Computed values

HfIr₂Si₂ (space group P4/nmm) by r2SCAN -> CIE 1976 lightness 73, a* (CIELAB colour) 2, CIELAB b* -2, CIE 1976 a,b chroma 2
YScPd₂ (space group P4/mmm) by r2SCAN -> CIE 1976 lightness 74, a* (CIELAB colour) 7, CIELAB b* 20, CIE 1976 a,b chroma 21
YZrRu₂ (space group P4/mmm) by r2SCAN -> CIE 1976 lightness 74, a* (CIELAB colour) 4, CIELAB b* 5, CIE 1976 a,b chroma 7
Sc₆SnSe₃S₂ (space group C2/m) by r2SCAN -> CIE 1976 lightness 69, a* (CIELAB colour) 0.00, CIELAB b* 10, CIE 1976 a,b chroma 10